First-principles data

| crystal | symmetry | method | result |
|---|---|---|---|
| tetragonal ZrNi2Si2 | I4/mmm, No. 139 | HSEsol | unit cell volume (Z = 2) 132.2 Å³; volume per atom 13.22 Å³ |
| monoclinic Mn4FeGe | Cm, No. 8 | r²SCAN | unit cell volume 160.9 Å³; number of atoms in the cell 12 |
| K2BaSrI6 | R3 | r2SCAN+rVV10 | unit cell volume (hexagonal axes) 1468 Å³; number of formula units Z 3; volume per atom 48.94 Å³ |
| rhombohedral Hf3Zr4TaN8 | R-3m, No. 166 | r²SCAN | unit cell volume (hexagonal axes) 561.1 Å³; number of formula units Z 3; volume per atom 11.69 Å³ |
| orthorhombic HfNbNiSi3 | Amm2, No. 38 | LDA | unit cell volume 177.5 Å³; number of atoms in the cell 12 |
| tetragonal BaTiO3 | P4mm, No. 99 | r²SCAN | unit cell volume 64.75 Å³; number of formula units Z 1 |
| Ca3AlO | Pm-3m | GGA-PBEsol | unit cell volume (Z = 1) 109.4 Å³ |
| orthorhombic In4N3As | Amm2, No. 38 | LDA | unit cell volume (16 atoms) 288.0 Å³ |
| trigonal MgZnO2 | P3m1, No. 156 | PBEsol+U | unit cell volume 47.57 Å³; number of formula units Z 1; volume per atom 11.89 Å³ |
| columbite-type MnV2O6 | - | r²SCAN | unit cell volume 362.5 Å³; number of atoms in the cell 36; volume per atom 10.07 Å³ |
| tetragonal Hf2Cu2GaSiAs2 | P-4m2, No. 115 | PET-OMat-S (machine-learned potential) | unit cell volume (8 atoms) 130.2 Å³; volume per atom 16.28 Å³ |
| cubic Eu6Pd6P17 | I-43m, No. 217 | PBE+U | unit cell volume 1163 Å³; number of formula units Z 2 |